Within r2SCAN, the point defect Va_Ga⁰ in GaAl₅ (P-3m1, trigonal) (24-atom cell) is found to have an average outward movement of the atoms coordinating the defect site of -0.037 Å and a greatest distance moved by any host atom of 0.076 Å.
N on Se's site in Ba2SeS (R-3m) was studied in r2SCAN+rVV10 with HSE06 band edges, where its zero-phonon line for hole capture in charge state -1 equals 1.81 eV, its lattice relaxation energy for hole capture by the -1 charge state equals 0.65 eV, its ⟨ħω⟩ (h⁺ capture, initial q = -1) equals 16 meV, its lower bound on the Huang–Rhys factor S for hole capture in charge state -1 equals 41.0, its classical NMP hole-capture barrier (initial charge state -1) equals 0.51 eV and its vertical emission energy for radiative hole capture by the -1 state equals 1.16 eV.
Zr4SiSn (I422) was studied in HSE06, where its calculated bandgap energy equals 0.0 eV.
Within r2SCAN, CsYIr₄Ge₂Si₂ (P4/mmm, tetragonal) is found to have a rigidity modulus of 52 GPa and a Young's modulus (Y) of 126 GPa.